compound  symmetry  case  method  remark  result
rutile MgF2  P42/mnm  interstitial H  r²SCAN with HSE06 band edges  further charges may be stable  emission linewidth at 300 K for hole capture by the -1 charge state 1.05 eV
6H-ZnS  -  $\mathrm{Zn_{S}}$ defect, 2b site (1/3, 2/3, 0.96)  HSE06  further charges may be stable  emission linewidth at 300 K for hole capture by the +1 charge state 0.43 eV
orthorhombic BiMg$_2$O$_6$P  Pnma, no. 62  $\mathrm{Li_{Mg}}$ defect, Wyckoff position 4c at (0.41, 0.25, 0.8)  r²SCAN with HSE06 band edges  further charges may be stable  photoluminescence linewidth at 300 K for recombination of a conduction-band electron with the defect in charge state 0 0.64 eV
β-SiB$_3$  -  $\mathrm{In_{Si}}$ defect, Wyck. 8h, x/a = 0, y/b = 0.15, z/c = 0.0  r²SCAN with HSE06 band edges  -  emission linewidth at 300 K for hole capture by the -1 charge state 0.31 eV
rhombohedral Al$_7$GaO$_{12}$  R-3, no. 148  $\mathrm{Mg_{Al}}$ defect, 18f lattice site located at 0.0, 0.5, 0.15  HSE06  further charges may be stable  photoluminescence linewidth at 300 K for recombination of a conduction-band electron with the defect in charge state 0 0.81 eV
triclinic AlGa$_3$O$_6$  P-1, no. 2  $\mathrm{N_{O}}$ defect, Wyckoff position 2i (0.45, 0.35, 0.94)  r²SCAN with HSE06 band edges  further charges may be stable  photoluminescence linewidth at 300 K for recombination of a conduction-band electron with the defect in charge state 0 0.72 eV
tetragonal Ca$_2$Ge$_7$O$_{16}$  P-4b2, no. 117  $\mathrm{Al_{Ge}}$ defect, Wyckoff position 4g (0.37, 0.87, 0)  r²SCAN with HSE06 band edges  -  photoluminescence linewidth at 300 K for recombination of a conduction-band electron with the defect in charge state 0 0.73 eV
B1 AlN  -  $\mathrm{Ti_{Al}}$ defect  r²SCAN with HSE06 band edges  -  photoluminescence linewidth at 300 K for recombination of a conduction-band electron with the defect in charge state +1 0.65 eV
Ba(NO3)Cl  Pnma  S on Cl's site  r²SCAN with HSE06 band edges  -  emission linewidth at 300 K for hole capture by the -1 charge state 0.57 eV
monoclinic TiPbO$_3$  C2/c, no. 15  $\mathrm{Nb_{Ti}}$ defect, 4e (0, 0.7, 0.25)  r²SCAN with HSE06 band edges  -  emission linewidth at 300 K for hole capture by the 0 charge state 0.60 eV
NaBa4Sb3O12  Im-3m  N on O's site, site 12d at 0.25 0 0.5  r²SCAN with HSE06 band edges  -  emission linewidth at 300 K for hole capture by the -1 charge state 0.59 eV
cotunnite HfO$_2$  Pnma, no. 62  $\mathrm{Eu_{Hf}}$ defect  r²SCAN with HSE06 band edges  -  emission linewidth at 300 K for hole capture by the -2 charge state 0.50 eV
chalcopyrite AlGaAs$_2$  I-42d, no. 122  $\mathrm{As_{Ga}}$ defect  r²SCAN with HSE06 band edges  further charges may be stable  photoluminescence linewidth at 300 K for recombination of a conduction-band electron with the defect in charge state +1 0.23 eV
tetragonal MoSrO$_4$  -  $\mathrm{Mo_{Sr}}$ defect  r²SCAN with HSE06 band edges  -  photoluminescence linewidth at 300 K for recombination of a conduction-band electron with the defect in charge state +2 0.68 eV
SrTaF7  P21/m  La on Sr's site  r²SCAN with HSE06 band edges  further charges may be stable; Its formation energy is below zero at every Fermi level, so either the crystal takes up this defect in bulk, or a competing phase that would limit it isn't listed  emission linewidth at 300 K for hole capture by the 0 charge state 0.75 eV
cubic Mg$_2$GeO$_4$  Fd-3m, no. 227  $\mathrm{Al_{Ge}}$ defect  r²SCAN with HSE06 band edges  further charges may be stable  photoluminescence linewidth at 300 K for recombination of a conduction-band electron with the defect in charge state 0 0.75 eV